r²SCAN+D4 gives Bi₄CdTe₇ (P3̄m1) a total spin moment per formula unit of 0.00 μB. r²SCAN+rVV10 gives C₂₆H₁₈Br₄CuN₄O₂ (P1̄) a total spin moment per formula unit of 1.00 μB.